Computed values

| Crystal | Symmetry | Functional | Result |
|---|---|---|---|
| YSc3Fe8 | R3m | r²SCAN | unit cell volume (hexagonal axes) 543.2 Å³; number of atoms in the cell 36 |
| HgSe | Pmmn | PET-OMAD-S (machine-learned potential) | unit cell volume 376.2 Å³; number of atoms in the cell 12; volume per atom 31.35 Å³ |
| tetragonal Ge3Sn | P-4m2 | GGA-PBE | unit cell volume 107.6 Å³; number of formula units Z 1 |
| trigonal SnGe2Si5 | P3m1 | LDA | unit cell volume 171.9 Å³; number of formula units Z 1; volume per atom 21.49 Å³ |
| Ti2CuN | P63/mmc | r²SCAN | unit cell volume 99.12 Å³; number of formula units Z 2; volume per atom 12.39 Å³ |
| half-Heusler LiInGe | F-43m | r2SCAN+D3(BJ) | unit cell volume 246.7 Å³; number of formula units Z 4 |
| rhombohedral PbCd(CO3)2 | R-3 | r²SCAN | unit cell volume (hexagonal axes, 30 atoms) 391.5 Å³ |
| MgCuAgSiSe4 | I-4 | BEEF-vdW | unit cell volume (Z = 2) 394.6 Å³ |
| tetragonal Zr5NbAu2 | P-4m2 | HSE | unit cell volume (8 atoms) 161.6 Å³ |
| AgS2 | C2/m | r2SCAN+rVV10 | unit cell volume (Z = 4) 250.9 Å³; volume per atom 20.91 Å³ |
| orthorhombic La3ZnCdSn2 | Imm2 | HSE | unit cell volume 419.5 Å³; number of formula units Z 2; volume per atom 29.97 Å³ |
| triclinic La2TiAu4O2 | P-1 | r²SCAN | unit cell volume 1344 Å³; number of atoms in the cell 72 |
| monoclinic ordered PbSnS0.5Te1.25Se0.25 | P2/m | PET-MAD-S 1.6 (machine-learned potential) | unit cell volume 497.1 Å³; number of atoms in the cell 16 |
| L12 TiCo3 | - | PET-OMat-S (machine-learned potential) | unit cell volume 45.64 Å³; number of formula units Z 1 |
| LaTiBiO6 | P312 | GGA-PBEsol | unit cell volume 127.5 Å³; number of formula units Z 1 |
| orthorhombic sodium bismuth sulfide (NaBiS2) | Cmme | r2SCAN+rVV10 | unit cell volume (Z = 16) 1491 Å³ |
| monoclinic Ba2ThI8 | C2/m | r2SCAN+rVV10 | unit cell volume (Z = 2) 1045 Å³; volume per atom 47.52 Å³ |
| orthorhombic Ta5Nb2Fe | Pbam | r²SCAN | unit cell volume (Z = 2) 275.0 Å³ |
| cubic perovskite potassium manganese trifluoride | - | LDA | unit cell volume 67.80 Å³; number of formula units Z 1 |
| hexagonal Sr3CrN3 | P63/m | PET-OMat-S (machine-learned potential) | unit cell volume (Z = 2) 283.9 Å³ |
| HfVF6 | Fm-3m | SevenNet-l3i5 (machine-learned potential) | unit cell volume 559.3 Å³; number of formula units Z 4; volume per atom 17.48 Å³ |
| tetragonal BaNiSn3 | I4mm | HSE | unit cell volume (Z = 2) 253.8 Å³ |
| monoclinic YNbSe4 | C2/c | r²SCAN | unit cell volume (Z = 4) 597.7 Å³ |
| orthorhombic CaBi2 | Cmmm | r2SCAN+rVV10 | unit cell volume (Z = 4) 368.6 Å³ |